Within DSH, Na6In2As3P (Cm) is found to have a computed smallest valence-to-conduction band gap at the same k-point of 1.420 eV.
Within HSE06+D3, Al$_{2}$SeSCl$_{2}$ (No. 6) (uniaxially strained by -1.2% along [010]) is found to have a computed smallest valence-to-conduction band gap at the same k-point of 4.742 eV, a median of the energy distribution of optical transitions of 8.890 eV, an elastic strain energy of 0.861 meV per atom and a uniaxial stress (tension positive) of -0.913 GPa.
Within RS-DDH+SOC, MgZn4Se5 (I-4m2) (on the lattice of MgZn4S5) is found to have a computed smallest valence-to-conduction band gap at the same k-point of 3.263 eV.
Within HSE, Cu2SiS2Te (Imm2) (at 12 GPa) is found to have a computed smallest valence-to-conduction band gap at the same k-point of 1.886 eV.
27R-carborundum (uniaxially strained by +1.5% along [1-100]) was studied in optB86b-vdW, where its computed smallest valence-to-conduction band gap at the same k-point equals 3.174 eV. In experiments on unstrained SiC (cubic, F-43m), the smallest direct gap is 6.0 eV (300 K).
Within WC, an isolated sheet of dithallium oxide is found to have a computed smallest valence-to-conduction band gap at the same k-point of 0.709 eV.
Within HISS, alpha-gallium sesquioxide (under biaxial strain of -3.6% in the (10-10) plane, other dimensions fixed) is found to have a computed smallest valence-to-conduction band gap at the same k-point of 6.909 eV. Experiment gives unstrained Ga2O3 (corundum, R-3c) a smallest direct gap of 5.32 eV.
Within TPSSh, HfSn2O6 (Cm) is found to have a computed smallest valence-to-conduction band gap at the same k-point of 3.371 eV.